DFT results

Crystal  Space group  System  Functional  Remark  Result
tetragonal anhydrous magnesium sulfate (MgSO4)  I-4  uniaxially strained by -1% along [001]  r²SCAN  -  lowest zone-centre optic mode frequency (negative when imaginary) 88.82 1/cm
orthorhombic Y6HgIn5  Cmmm  -  MACE-MPA-0 (machine-learned potential)  -  lowest zone-centre optic mode frequency (negative when imaginary) 29.11 1/cm
rhombohedral ScNbP2  R-3m  -  HSE  -  lowest zone-centre optic mode frequency (negative when imaginary) 165.6 1/cm
BaPtBiO6  P312  -  MACE-MPA-0 (machine-learned potential)  -  lowest zone-centre optic mode frequency (negative when imaginary) 74.89 1/cm
TaAl2Cu  P4/mmm  -  SevenNet-l3i5 (machine-learned potential)  -  lowest zone-centre optic mode frequency (negative when imaginary) 81.75 1/cm
hexagonal Nb2ZnC  P6_3/mmc  ε_biax = -1% in the (10-10) plane  GGA-PBEsol  -  lowest zone-centre optic mode frequency (negative when imaginary) 70.85 1/cm
triclinic CuInSnTe3Se  P1  -  HSE  -  lowest zone-centre optic mode frequency (negative when imaginary) 52.25 1/cm
tetragonal ordered Cd0.25Hg0.5Zn0.25Te  P-4m2  ε_biax = +2% in the (110) plane  GGA-PBEsol  -  lowest zone-centre optic mode frequency (negative when imaginary) 24.02 1/cm
hexagonal-diamond Ge  P63/mmc  +2.4% biaxial strain in the (11-20) plane  Tersoff (force field)  -  lowest zone-centre optic mode frequency (negative when imaginary) 110.4 1/cm
tetragonal TaPt2Ag  I4/mmm  with the lattice vectors of HfPt2Ag  HSE  -  lowest zone-centre optic mode frequency (negative when imaginary) 92.51 1/cm
Sc2GaAl2N5  I-4m2  -  r²SCAN  -  lowest zone-centre optic mode frequency (negative when imaginary) 100.6 1/cm; average electronic part of the relative permittivity 5.459; direction-averaged n(0) 2.337; birefringence Δn (ne − no) 0.033
V5Cu  Cmmm  -  GGA-PBEsol  -  lowest zone-centre optic mode frequency (negative when imaginary) 141.4 1/cm
Fe3Co4  I4/mmm  -  MEAM (force field)  -  lowest zone-centre optic mode frequency (negative when imaginary) 137.2 1/cm
AgRhPbS4  Imma  -  PET-OMAD-S (machine-learned potential)  -  lowest zone-centre optic mode frequency (negative when imaginary) 41.55 1/cm; direction-averaged lattice contribution to the thermal conductivity at 300 K 2.601 W/(m K); isotropic average of the lattice thermal conductivity tensor at 300 K in the absence of isotopic disorder 2.609 W/(m K)
cubic inverse perovskite Ca3GeO  -  at p = 2 GPa  GGA-PBEsol  doubtful  lowest zone-centre optic mode frequency (negative when imaginary) 111.9 1/cm
cubic RbLi2Bi  Fm-3m  -  LDA  -  lowest zone-centre optic mode frequency (negative when imaginary) 82.81 1/cm
tetragonal Sr3AsFBr2  P4/mmm  -  PET-MAD-S 1.6 (machine-learned potential)  -  lowest zone-centre optic mode frequency (negative when imaginary) -148.8 1/cm
tetragonal PdNiGe  P4/nmm  ε_biax = -0.75% in the (110) plane  r²SCAN  -  lowest zone-centre optic mode frequency (negative when imaginary) 98.20 1/cm
monoclinic RhCuTe4  P2/m  at p = 4 GPa  r²SCAN  -  lowest zone-centre optic mode frequency (negative when imaginary) 72.05 1/cm
trigonal InAl2PAs2  P3m1  -  r²SCAN  -  lowest zone-centre optic mode frequency (negative when imaginary) 53.15 1/cm; direction-averaged lattice contribution to the thermal conductivity at 300 K 22.14 W/(m K); in-plane (⊥ c) lattice thermal conductivity at 300 K 26.02 W/(m K); c-axis κ_lat at 300 K 14.37 W/(m K); isotropic average of the lattice thermal conductivity tensor at 300 K in the absence of isotopic disorder 22.16 W/(m K)
tetragonal ordered Sn0.375Ge0.625  P-4m2  ε_biax = +1.5% in the (110) plane  r²SCAN  -  lowest zone-centre optic mode frequency (negative when imaginary) 52.95 1/cm
hexagonal Sc3CoAl3Si2  P-62m  -  GGA-PBEsol  -  lowest zone-centre optic mode frequency (negative when imaginary) 188.1 1/cm; basal-plane ρe-ph at 300 K 29.91 micro-ohm cm; 300 K lattice-scattering resistivity along c 30.20 micro-ohm cm; e-ph coupling constant 0.209; electronic mean free path at T = 300 K 9.599 nm
CaAlGa3O7  P1  +2% uniaxial strain along [010]  GGA-PBEsol  doubtful: the cell isn't fully relaxed  lowest zone-centre optic mode frequency (negative when imaginary) 77.98 1/cm
tetragonal Sr3Sc2Cu2O5Se2  I4/mmm  -  GGA-PBEsol  -  lowest zone-centre optic mode frequency (negative when imaginary) -27.48 1/cm; average electronic part of the relative permittivity 6.138; direction-averaged n(0) 2.478